Within r2SCAN+rVV10, the hexagonal Nb₂AlC(0001)/TiSi₂(010) [Cmcm] interface is found to have a W_sep of 4.70 J m⁻², a shortest interfacial contact distance of 2.56 angstrom and a ΔΦ (Nb₂AlC relative to TiSi₂) of -0.479 eV.
the tetragonal AgInSe₂(101)/hexagonal AlN(112̄0) interface was studied in r2SCAN+rVV10, where its W_sep equals 0.74 J m⁻², its shortest interfacial contact distance equals 2.18 angstrom and its dipole potential step across the interface equals 0.23 eV.
the tetragonal AgGaS₂(103)/tetragonal CuGaSe₂(103) interface, lattice match 2 was studied in r2SCAN+rVV10, where its W_sep equals 1.60 J m⁻², its shortest interfacial contact distance equals 2.27 angstrom and its potential energy step across the interfacial dipole layer equals 0.63 eV.
Within r2SCAN+rVV10, the cubic BN(110)/cubic CaTe(100) interface is found to have a W_sep of 0.289 J m⁻², a shortest interfacial contact distance of 2.99 angstrom and a dipole potential step across the interface of 0.0508 eV.
the hexagonal Ta₄AlC₃(0001)/monoclinic Pt₅Se₄(001) interface was studied in r2SCAN+rVV10, where its W_sep equals 3.00 J m⁻², its shortest interfacial contact distance equals 2.57 angstrom and its ΔΦ (Ta₄AlC₃ relative to Pt₅Se₄) equals -0.481 eV.
the hexagonal AlN(101̄0)/hexagonal AgAlO₂(112̄0) interface was studied in r2SCAN+rVV10, where its W_sep equals 2.55 J m⁻², its shortest interfacial contact distance equals 1.83 angstrom and its dipole potential step across the interface equals 0.723 eV.
Within r2SCAN+rVV10, the cubic ZnS(110)/hexagonal AlN(112̄0) interface is found to have a W_sep of 1.03 J m⁻², a shortest interfacial contact distance of 1.95 angstrom and a dipole potential step across the interface of 0.638 eV.
the cubic NdS(100)/rhombohedral NaNO₃(101̄4) interface was studied in r2SCAN+rVV10 (remark: this method failed a lab check: work of separation), where its W_sep equals 1.65 J m⁻².
Within r2SCAN+rVV10, TaSi₂(0001) (C40 structure) with a Zn(0001) overlayer is found to have a W_sep of 2.26 J m⁻², an adhesion work (no more than twice the surface energy of the metal) of 1.15 J m⁻², a contact angle of 0 deg and a vertical distance across the interface of 2.09 angstrom.
Within r2SCAN+rVV10, the tetragonal V₃S(110)/cubic HgPo(100) interface is found to have a W_sep of 2.10 J m⁻², a shortest interfacial contact distance of 2.79 angstrom and a ΔΦ (V₃S relative to HgPo) of -1.36 eV.
Within r2SCAN+rVV10, the orthorhombic AuSn₄(001)/rhombohedral GeSb₂Te₄(0001) interface (remark: this method failed a lab check: work of separation) is found to have a W_sep of 0.39 J m⁻².
Fm-3m Cu(100) on R-3c InF3(10-14), fit 2 was studied in r2SCAN+rVV10 (remark: this method failed a lab check: work of separation), where its W_sep equals 1.23 J m⁻².
the trigonal Ge₂Sb₂Te₅(0001)/rhombohedral MgB₉N(101̄1) interface was studied in r2SCAN+rVV10, where its W_sep equals 1.18 J m⁻², its shortest interfacial contact distance equals 2.30 angstrom and its dipole potential step across the interface equals -0.161 eV.
Within r2SCAN+rVV10, P21212 Pd7Se4(100) on I-4 Ti3Ge(100) is found to have a W_sep of 4.16 J m⁻² and a shortest interfacial contact distance of 2.50 angstrom.
the cubic CdO(100)/orthorhombic Ca₂SnO₄(101) interface was studied in r2SCAN+rVV10, where its W_sep equals 1.03 J m⁻², its shortest interfacial contact distance equals 2.24 angstrom and its dipole potential step across the interface equals 0.184 eV.
Aem2 Bi2TeO5(100) on F-43m BeTe(110) was studied in r2SCAN+rVV10, where its W_sep equals 0.70 J m⁻², its shortest interfacial contact distance equals 1.56 angstrom and its dipole potential step across the interface equals -1.65 eV.
the cubic Nb₃Sn(111)/cubic CeO₂(111) interface was studied in r2SCAN+rVV10 (remark: this method failed a lab check: work of separation), where its W_sep equals 2.38 J m⁻².
the orthorhombic Co₂Si(001)/tetragonal Ba₂PbO₄(112) interface was studied in r2SCAN+rVV10 (remark: this method failed a lab check: work of separation), where its W_sep equals 2.37 J m⁻².
Within r2SCAN+rVV10, the tetragonal CoPt(100)/orthorhombic TiSi(001) interface is found to have a W_sep of 4.15 J m⁻², a shortest interfacial contact distance of 2.23 angstrom and a ΔΦ (CoPt relative to TiSi) of 0.825 eV.
Within r2SCAN+rVV10, the hexagonal CdSe(0001)A/trigonal Ag₂BaS₂(0001) interface is found to have a W_sep of 0.77 J m⁻², a shortest interfacial contact distance of 2.73 angstrom and a dipole potential step across the interface of 0.45 eV.
Within r2SCAN+rVV10, the rhombohedral MgTiO₃(101̄4)/monoclinic HgCdO₂(010) interface is found to have a W_sep of 1.00 J m⁻², a shortest interfacial contact distance of 2.06 angstrom and a dipole potential step across the interface of 1.45 eV.
the cubic K₂SiF₆(111)/trigonal HfS₂(0001) interface was studied in r2SCAN+rVV10, where its W_sep equals 0.208 J m⁻², its shortest interfacial contact distance equals 3.15 angstrom and its dipole potential step across the interface equals -0.283 eV.